Simulation summary

When Al2In2NP2As (Pm, no. 6) is calculated with DFT-LDA, the volume of the unit cell (8 atoms) is 159.7 Å³ and the volume per atom is 19.96 Å³.

When FrMnBr3 (francium manganese bromide) (P63/mmc, no. 194) is calculated with hybrid DFT (HSE06) (remark: not the ground state), the cell volume is 354.5 Å³, the number of formula units Z is 2 and the volume per atom is 35.45 Å³.

We ran DFT (r2SCAN) on Zr3Be4B4 (zirconium beryllium boride) (I4/mmm, no. 139) and found that its unit-cell volume is 232.8 Å³, its number of formula units Z is 2 and its volume per atom is 10.58 Å³.

We ran DFT-LDA on CaPbSn2Se6 (calcium lead tin selenide) (P4/mmm, no. 123) and found that its volume of the unit cell (10 atoms) is 285.0 Å³.

We ran SevenNet-0 (machine-learned potential) on NbW2 intermetallic (Fmmm, no. 69) and found that its unit-cell volume (12 atoms) is 202.1 Å³.

When CuAu-ordered InGaSb2 is calculated with DFT-LDA, the unit cell volume is 122.8 Å³ and the number of formula units Z is 1.

When Ca2SiO4 (P21/m, no. 11) is calculated with rigid-ion Morse (force field) (remark: doubtful), the unit-cell volume (Z = 2) is 185.2 Å³.

When IrSi2 (iridium silicide) (Cmce, no. 64) is calculated with vdW-DF2, the cell volume V (24 atoms) is 392.3 Å³ and the volume per atom is 16.35 Å³.

When Sn(BF4)2 (P4/nnc, no. 126) is calculated with HSE06+D3, the cell volume V (22 atoms) is 334.6 Å³.

We ran DFT (PBEsol) on ScAgSn2 intermetallic (P4/mmm, no. 123) and found that its cell volume is 83.49 Å³, its number of formula units Z is 1 and its volume per atom is 20.87 Å³.

We ran DFT (PBEsol) on Ge3Si6C (R3m) and found that its cell volume (hexagonal axes, 30 atoms) is 562.7 Å³.

We ran PET-OMat-S (machine-learned potential) on CsLuS2 (R-3m) and found that its conventional cell volume (hexagonal axes, Z = 3) is 337.7 Å³.

We ran DFT (PBEsol) on Hf9ZrInGa3C6Sb (P3m1) and found that its conventional cell volume is 335.6 Å³, its number of formula units Z is 1 and its volume per atom is 15.98 Å³.

We ran SOGGA on Ba5Mg (C2/m) and found that its volume of the conventional unit cell (Z = 2) is 613.9 Å³ and its volume per atom is 51.15 Å³.

We ran DFT (PBEsol) on PbSnSe2 (lead tin selenide) (P4/nmm, no. 129) and found that its cell volume V (8 atoms) is 224.3 Å³ and its volume per atom is 28.04 Å³.

We ran DFT (r2SCAN) on chalcopyrite MgSiP2 (I-42d) and found that its unit cell volume is 333.7 Å³ and its number of atoms in the cell is 16.